{"compound": "Sc5Ru4Ga", "space_group": "P4/mmm", "method": "MACE-MPA-0 (machine-learned potential)", "unit-cell volume (Z = 1) [Å³]": 170.5}
{"compound": "MgZnTeSe", "space_group": "R3m, rhombohedral", "method": "r2SCAN+rVV10", "unit-cell volume (hexagonal axes, 12 atoms) [Å³]": 327.6}
{"compound": "Zn3PbCd6S2Te8", "space_group": "P1", "method": "GGA-PBEsol", "unit-cell volume [Å³]": 618.7, "number of formula units Z": 1}
{"compound": "Pb3Yb2SnTe6", "space_group": "P3m1, trigonal", "method": "r2SCAN+rVV10", "unit-cell volume [Å³]": 394.4, "number of formula units Z": 1}
{"compound": "YAlSb2O8", "space_group": "P2/c, monoclinic", "method": "HSE", "unit-cell volume (Z = 2) [Å³]": 267.8}
{"compound": "Dy3NiSi2", "space_group": "Pnma, orthorhombic", "method": "r²SCAN", "unit-cell volume (24 atoms) [Å³]": 518.4}
{"compound": "Al2S3", "space_group": "R-3, rhombohedral", "method": "r2SCAN-L", "unit-cell volume (hexagonal axes) [Å³]": 523.7, "number of formula units Z": 6}
{"compound": "Zr8V", "space_group": "I4/mmm, tetragonal", "method": "HSE", "remark": "not the ground state; doubtful", "unit-cell volume [Å³]": 396.0, "number of atoms in the cell": 18}
{"compound": "InBi", "space_group": "I4/m", "method": "PET-OMAD-S (machine-learned potential)", "unit-cell volume (16 atoms) [Å³]": 468.0}
{"compound": "NbMoN2", "space_group": "P3m1", "method": "PET-MAD-S 1.6 (machine-learned potential)", "unit-cell volume [Å³]": 83.53, "number of atoms in the cell": 8}
{"compound": "Fe5O6", "space_group": "P-1", "method": "r2SCAN+U", "unit-cell volume [Å³]": 117.9, "number of atoms in the cell": 11, "volume per atom [Å³]": 10.72}
{"compound": "RbCdBiF6", "space_group": "P312, trigonal", "method": "GGA-PBEsol", "unit-cell volume (Z = 1) [Å³]": 186.2}